[r2SCAN] LaYRh4Sn2 in P-6m2: states at the Fermi level = 0.52 per eV per atom
[r2SCAN] GaVTaC in #187: states at the Fermi level = 0.37 per eV per atom
[r2SCAN] Al3CuCo2Zr3 in #189: states at the Fermi level = 0.23 per eV per atom
[r2SCAN+rVV10] CeTeSe in Immm: states at the Fermi level = 0.92 per eV per atom
[r2SCAN] GaNi12Hf3 in #123: states at the Fermi level = 0.34 per eV per atom
[r2SCAN] Ti6RhPd5 in Immm: states at the Fermi level = 0.79 per eV per atom
[r2SCAN+rVV10] La4GeSb2Te in P2/m: states at the Fermi level = 0.14 per eV per atom
[r2SCAN] MnCoZnGa in I-42m: states at the Fermi level = 0.35 per eV per atom
[r2SCAN] In3Y2 in #43: states at the Fermi level = 0.67 per eV per atom
[r2SCAN] Ag2IrMg6 in #164: states at the Fermi level = 0.36 per eV per atom
[r2SCAN] PdHfAs in #139: states at the Fermi level = 0.36 per eV per atom
[r2SCAN] Y3NiZn2 in Pnma: states at the Fermi level = 0.62 per eV per atom
[r2SCAN] PdSnGe in F-43m: states at the Fermi level = 0.34 per eV per atom
[r2SCAN] CrCa2H6 in #225: states at the Fermi level = 0.24 per eV per atom
[r2SCAN] Pt9Cr2Hf in #123: states at the Fermi level = 0.97 per eV per atom
[r2SCAN] Zn8VZr3 in #160: states at the Fermi level = 0.35 per eV per atom
[r2SCAN+rVV10] Bi3Sc4Te in #65: states at the Fermi level = 0.31 per eV per atom
[r2SCAN] Au3InGe in P21/m: states at the Fermi level = 0.35 per eV per atom
[r2SCAN] SrCu2SeS in Cmcm: states at the Fermi level = 0.011 per eV per atom
[r2SCAN] CoFeHfB2 in #119: states at the Fermi level = 0.51 per eV per atom
[r2SCAN] Ga4Mg7Sr3 in #12: states at the Fermi level = 0.45 per eV per atom
[r2SCAN] SrCuGa2 in Cmcm: states at the Fermi level = 0.38 per eV per atom
[r2SCAN] Bi2CrTi6 in #189: states at the Fermi level = 0.73 per eV per atom
[r2SCAN] ordered YIn0.5Ga1.5 in #69: states at the Fermi level = 0.39 per eV per atom
[r2SCAN] FeZrScSi2 in #12: states at the Fermi level = 0.49 per eV per atom
[r2SCAN] AgPd3Ba2Ge4 in #115: states at the Fermi level = 0.52 per eV per atom
[r2SCAN] Ga2YLa2 in #127: states at the Fermi level = 1.02 per eV per atom
[r2SCAN] Ni3Si in #194: states at the Fermi level = 0.49 per eV per atom
[r2SCAN+rVV10] La5Si2P2 in #64: states at the Fermi level = 0.84 per eV per atom
[r2SCAN] TmRuGe in Pnma: states at the Fermi level = 0.74 per eV per atom
[r2SCAN+rVV10] HgCe2K3S6 in #12: states at the Fermi level = 0.89 per eV per atom
[r2SCAN] Au8Mg in #139: states at the Fermi level = 0.32 per eV per atom